Computed values

I-4 Zr3Te(110) on Pm-3m SmRh(110) was studied in r²SCAN+rVV10, where its interfacial work of separation equals 3.11 J m⁻², its closest atomic contact across the interface equals 2.50 Å and its interfacial contact potential equals 0.03 eV.